Simulation summary

HgAg₄Cl₈ (P-1, No. 2) was studied in r2SCAN+rVV10, where its computed electronic band gap equals 0.00 eV.
WTl₄O₅ (I4/m, No. 87) was studied in r²SCAN, where its computed electronic band gap equals 2.02 eV.
Within r2SCAN+U, FeHg₂RbF₈ (P-1, No. 2) is found to have a computed electronic band gap of 2.60 eV.
Within r2SCAN+rVV10, Zr₂TiSe₃Te₃ (P3m1, No. 156) (on the lattice of HfZr2Se3Te3) is found to have a computed electronic band gap of 0.00 eV.
Pt₇Mg (Fm-3m, No. 225) was studied in r²SCAN, where its computed electronic band gap equals 0.00 eV.
Within N12, LaLu2Zn (P4mm) is found to have a computed electronic band gap of 0.00 eV.
Within r²SCAN, Ta₄Zr₂C₅ (C2/m, No. 12) is found to have a computed electronic band gap of 0.00 eV.
Within DD-r2SCANH with spin-orbit coupling, InSiS3 (P-31m) is found to have a computed electronic band gap of 2.69 eV.
GeF₃ (R-3, No. 148) was studied in HSE06, where its computed electronic band gap equals 5.77 eV.
Within HSE06, C₁₂H₁₂Cl₂CuN₈O₈ (C2/m, No. 12) is found to have a computed electronic band gap of 2.90 eV.
Sc₅KSe₈ (C2/m, No. 12) was studied in DD-r2SCANH with spin-orbit coupling, where its computed electronic band gap equals 2.05 eV.
Zr4Nb5 (P-3m1) was studied in HSE06, where its computed electronic band gap equals 0.00 eV.